DFT results

According to PET-OMAD-S (machine-learned potential), ScAuGe in F-43m (-1.6% uniaxial strain along [111]) has a total energy per atom referenced to zero strain of 2.409 meV/atom and a σ (uniaxial, tension positive) of -2.415 GPa.

According to r²SCAN+rVV10, C10H10ClCrNO3 in No. 2 has a hydrostatic pressure coefficient of the energy gap of -113 meV/GPa, a calculated V(dE_g/dV) of 1.33 eV, a calculated aV (lowest direct gap) of 1.50 eV and a K of 11.8 GPa.

According to r²SCAN+rVV10, Cs1 In1 Sb4 in No. 62 has a magnetic moment per atom of 0.00 Bohr magnetons per atom.

According to r²SCAN, In1 N5 Y4 in No. 156 has a heat of formation of -1.56 eV atom⁻¹.

According to r²SCAN, Hg3BeS4 in I-42m has a square of the largest thickness-shear coupling factor k of 9.3 %, a largest thin-film piezoelectric coefficient e31,f of 0.75 C/m2 and a (e31,f²/ε)_max of 3.2 GPa.

According to r²SCAN, Au2 In1 Sr5 in No. 140 has a visible light transmittance of a 10 nm film of 40 %, a width of the hyperbolic region of 0.00 eV and an interband ε2 averaged over 800–2500 nm of 30.

At the r²SCAN+rVV10 with HSE06 band edges level, a Mg dopant on a Ga site in Ga2 In1 Sb3 in No. 9 (Wyckoff 4a (0.5, 0.25, 1.0), at the chemical potential limit that most favors the defect) shows a defect formation enthalpy with the Fermi energy at midgap of 0.35 eV.

At the r²SCAN+rVV10 shifted to the HSE06 gap level, C14H9Cl2N in No. 2 shows a refractive index at 589 nm in a direction 32° from the b axis of 1.61, a refractive index at 589 nm for light polarized at 19° to a of 2.07 and a principal refractive index at 589 nm (axis inclined 27° to c) of 2.39.

According to r²SCAN, LiMgAlF6 in P321 has an optical dielectric constant of 1.97, an ionic permittivity of 3.68, a refractive index (RI) of 1.40, an optical anisotropy Δn of 0.007, a R (below Eg) of 0.028 and an αe of 5.21 Å³ per formula unit.

According to HISS+SOC, Be2 Hg1 S2 Se1 in No. 160 has a calculated band gap of 1.58 eV.

At the r²SCAN level, Th2Ta2O9 in C2221 shows a hull distance of 26 meV/atom, an E_coh per atom of 7.69 eV atom⁻¹, a crystal density of 9.60 g/cm³ and a ΔEf with SOC of -3.585 eV atom⁻¹.

According to r²SCAN, Mg3 Pt4 Si2 in No. 12 has an unscreened plasma frequency of 5.44 eV, a root-mean-square Fermi velocity of 8.31 ×10⁵ m/s, a ρλ of 14.4 ×10⁻¹⁶ Ω m², a minimum plasma frequency of 4.40 eV, a largest principal plasma frequency of 6.47 eV and a best-axis ρλ of 10.1 ×10⁻¹⁶ Ω m².

According to HSE06, Ga4 P1 Sb3 in No. 215 has an atomic volume of 26.6 Å³/atom.

According to r²SCAN, In6 Sc1 Y1 in No. 123 has a plasma frequency ωp of 6.1 eV, a ⟨v_F²⟩^(1/2) of 0.81 ×10⁶ m/s, a total density of states at EF (spin up + spin down) of 0.51 per eV per atom, a λe-ph of 0.50, an electron-phonon coupling parameter for transport of 0.51 and a phonon energy at 50% of the integrated transport EPC strength λtr of 12 meV.

According to HSE06 + spin-orbit coupling, mobile electrons in F12 Sr1 V2 in No. 115 (remark: The electrons are so heavy that they may hop rather than move in bands, which the calculation assumes) has a largest ratio of power factor to scattering time at 300 K of 8.5 ×10¹⁰ W/(m K² s), a largest ratio of power factor to scattering time at 600 K of 10 ×10¹⁰ W/(m K² s) and a largest ratio of power factor to scattering time at 900 K of 8.9 ×10¹⁰ W/(m K² s).

At the r²SCAN level, Mg3Pd2 in R-3 shows a number of 4d electrons per palladium atom in filled states of 9.7 and a band center ε_4d − EF of occupied Pd states of -3.20 eV.

According to r²SCAN+rVV10, Cd1 Mg1 Te2 in No. 8 has a shear modulus of elasticity of 13.3 GPa, a modulus of elasticity in tension of 35.9 GPa, a ν of 0.35, a crystal density of 4.79 g/cm³, a K of 40.5 GPa and a universal anisotropic index of 0.99.

At the r²SCAN level, Au2 La2 Pt15 in No. 166 shows a width of the hyperbolic region of 0.00 eV and an interband ε2 averaged over 800–2500 nm of 55.

According to HSE06, a N dopant on an O site in B1 Br1 O3 Pb2 in No. 150 has a (+1/0) level relative to the valence band maximum of 0.55 eV, a donor ionization energy (+1/0) of 3.74 eV, an acceptor ionization energy (0/-1) of 1.53 eV and a (0/-1) level's depth below the conduction band minimum of 2.76 eV.

According to PBEsol, Al2 Ce1 Ni1 in No. 63 has a calculated band gap of 0.00 eV.

At the HSE06 level, interstitial H in Mo2 O11 P2 in No. 62 shows a (+1/0) level relative to the valence band maximum of 3.05 eV and a donor ionization energy (+1/0) of 1.17 eV.

According to r²SCAN with HSE06 band edges, an O self-interstitial in Ag1 Au1 In2 O4 in No. 187 (equilibrated with the crystal's decomposition phases) (remark: further charges may be stable) has a formation energy (charge -1, Fermi level at VBM) of 2.06 eV and a formation energy (charge -2, Fermi level at VBM) of 3.64 eV.

According to r²SCAN, CaSe2O5 (calcium diselenite) in No. 60 (at a temperature of 300 K) has an intragranular κ_lat along the b axis (grain size 100 nm) of 0.76 W/(m K).

According to HSE06, Ca2 Cu1 in No. 139 has a mean Fermi velocity ⟨vF⟩ of 5.149 10⁵ m/s.